SevenNet-l3i5+D3(BJ) (machine-learned potential) predicts that a sheet of Cu2SnCl6 (R3) (1 layer) has a cleavage energy of 0.2 J/m2. r2SCAN meta-GGA predicts that Mg9Si5 (#176) (at 300 K) has a phonon frequency below which 50% of the heat is carried for a grain size of 100 nm of 73 cm⁻¹ and a phonon frequency below which 90% of the heat is carried for a grain size of 100 nm of 226 cm⁻¹. r2SCAN meta-GGA predicts that Au2NPtSr8 (#10) has a calculated VBM–CBM gap of 0.0 eV. r2SCAN meta-GGA gives La3Pt3Si7 (Amm2) an unscreened free-carrier plasma energy ħω_p of 3.17 eV, a minimum unscreened ħω_p over polarizations of 1.73 eV, a lowest-energy plasmon of 15.67 eV, a solar absorptance of an opaque sample of 43 %, a visible transmittance T_vis at a film thickness of 10 nm of 24 % and a width of the hyperbolic region of 0.00 eV. r2SCAN+rVV10 gives Cmcm Nb2B3(010) on P21/c La2SiO5(010), fit 2 a shortest nearest-neighbor distance across the interface of 2.06 Å and a potential step due to the interface dipole of 2.05 eV. PET-OMat-S (machine-learned potential) gives AlHf2Si2 (#71) (remark: without LO-TO splitting) an ω_max(Γ) of 460 cm⁻¹. r2SCAN shifted to the HSE06 gap gives yttrium pentaborate (#14) a direct absorption onset at α = 1 μm⁻¹ of 7.53 eV, a calculated onset–gap separation (E_onset − E_gap) of 0.13 eV, a direct absorption onset at α = 10 μm⁻¹ of 7.88 eV, an α_dir(589 nm) of 0.00 per μm and an ideal solar cell efficiency for a 0.5 μm thick absorber with direct absorption only of 0.0 %. HSE06+SOC gives negative charge carriers (e⁻) in BaBi2CaMg (#36) a thermoelectric power (TEP) at 900 K with doping of 1e+18 per cubic centimetre of -22 μV/K, a thermoelectric power (TEP) at 900 K with doping of 1e+19 per cubic centimetre of -102 μV/K and a thermoelectric power (TEP) at 900 K with doping of 1e+20 per cubic centimetre of -147 μV/K. r2SCAN+rVV10 gives barium tritelluride (#113) an rms vibrational amplitude of barium in the c direction at 298 K of 0.109 Å, an rms displacement of Ba perpendicular to c at 298 K of 0.145 Å, an rms vibrational amplitude of tellurium in the c direction at 298 K of 0.125 Å and an rms displacement of Te perpendicular to c at 298 K of 0.117 Å. r2SCAN meta-GGA gives Ba7Ag(BO3)6 (P-1) a pressure coefficient of the highest-frequency mode of 4.9 cm-1/GPa, a Grüneisen parameter of the highest-frequency mode of 0.22, a γ_min for phonon modes with ω ≥ 50 cm-1 of -0.08 and a K of 59 GPa. PET-OMat-S (machine-learned potential) gives CuIr2Zr (#123) a minimum optical phonon frequency ω_min at the Γ point (imaginary modes negative) of 107.5 cm⁻¹. AM05 gives Ag substituting for Pb in β-LiPb (Pm-3m) (1 in 16) a density of states N(E) averaged over approximately E_F ± 0.4 eV of 0.354 states/eV per atom. PBE0 predicts that the H_i-Hf_La associate in hexagonal lanthanum oxide (remark: a level of Hf_La–H_i(-1) may be missing; a level of Hf_La–H_i(-2) may be missing) has a (-/2-) charge transition level above the VBM of 5.55 eV. r2SCAN+U shifted to the HSE06 gap predicts that F11Ni6O (#1) has a direct absorption onset at α = 1 μm⁻¹ of 3.43 eV, a calculated onset–gap separation (E_onset − E_gap) of 0.45 eV, a direct absorption onset at α = 10 μm⁻¹ of 3.58 eV, an α_dir(589 nm) of 0.00 per μm and an ideal solar cell efficiency for a 0.5 μm thick absorber with direct absorption only of 1.7 %. r2SCAN meta-GGA predicts that MgPt6Zn (#123) has an electronic DOS at the Fermi energy of 0.93 per eV per atom. MACE-MPA-0 (machine-learned potential) predicts that CaIn2O4 (Fd-3m) has a bulk elastic modulus of 111 GPa.